DFT (PBEsol) run on KSrP in F-43m finished: conventional cell volume = 392.1 Å³, number of atoms in the cell = 12
PET-MAD-S 1.6 (machine-learned potential) run on TiMoWSnS8 in P-1 finished: cell volume = 246.1 Å³, number of atoms in the cell = 12, volume per atom = 20.50 Å³